Calculated properties

Compound; Symmetry; Theory; Result
La₈CSe₄S₃; R-3m; r2SCAN+rVV10; "E_hull 0.0 meV per atom; crystal binding energy relative to isolated atoms 5.96 eV/atom; electronic DOS g(E_F) 0.44 per eV per atom; bare Sommerfeld coefficient 16.6 mJ/(mol K²); mass density 6.07 g/cm³"
Ti₅GeSb₂; I4/mcm; r²SCAN; "E_hull 0.0 meV per atom; crystal binding energy relative to isolated atoms 4.71 eV/atom; electronic DOS g(E_F) 0.80 per eV per atom; bare Sommerfeld coefficient 15.12 mJ/(mol K²); mass density 6.57 g/cm³; E_form (SOC) -0.656 eV/atom"